Calculations on NiAs-type scandium monotelluride (spin-orbit: if heavy) with the Boltzmann equation for a metal (r2SCAN, scaled by Ziman's formula, with PBEsol's spin-orbit correction) yield a r2SCAN Ziman electron-phonon resistivity at 77 K, SOC-corrected where applicable of 7.19 μΩ cm. With the Boltzmann equation for a metal (r2SCAN, scaled by Ziman's formula, with PBEsol's spin-orbit correction), we obtain for TaWMo<sub>2</sub> in No. 225 (spin-orbit: if heavy) a r2SCAN Ziman electron-phonon resistivity at 77 K, SOC-corrected where applicable of 0.64 μΩ cm.